Computed values

a-Si28C47N25 (at.%, 2.801 g/cc) was studied in r2SCAN+rVV10 (remark: a learned potential made the glass), where its Young modulus equals 262.009 GPa, its mean coordination number equals 3.383, its average bond distance equals 1.673 angstrom, its ΔE_form equals -0.106 eV/atom and its pressure (−Tr(σ)/3) equals 2.124 GPa. a-Si56C19N25 (at.%, 2.555 g/cc) was studied in r2SCAN+rVV10 (remark: a learned potential made the glass), where its Young modulus equals 179.423 GPa, its average bond distance equals 1.945 angstrom, its ΔE_form equals -0.230 eV/atom and its pressure (−Tr(σ)/3) equals -5.279 GPa. Within r2SCAN+rVV10, a-C56H33B11 (2.242 g/cc) (remark: a learned potential made the glass) is found to have a Young modulus of 265.321 GPa, a mean coordination number of 3.639, an average bond distance of 1.525 angstrom, a ΔE_form of 0.247 eV/atom and a pressure (−Tr(σ)/3) of 13.101 GPa. Within r2SCAN+rVV10, a-Si35C65 (at.%, 2.079 g/cc) (remark: a learned potential made the glass) is found to have a Young modulus of 152.535 GPa, a mean coordination number of 3.420, an average bond distance of 1.807 angstrom, a ΔE_form of 0.483 eV/atom and a pressure (−Tr(σ)/3) of -4.141 GPa. a-C42Si24H18B16 (1.778 g/cc) was studied in r2SCAN+rVV10 (remark: a learned potential made the glass), where its Young modulus equals 115 GPa, its average bond distance equals 1.799 angstrom, its ΔE_form equals 0.187 eV/atom and its pressure (−Tr(σ)/3) equals -4.2 GPa.